At the r²SCAN level, the (100) surface of Zr5N2 (C2/c) (ending in Zr over N) shows a surface energy σ of 2.13 J/m2. According to r²SCAN, the (211) surface of Mn3Co4Al (I4/mmm) has a surface energy σ of 2.40 J/m2.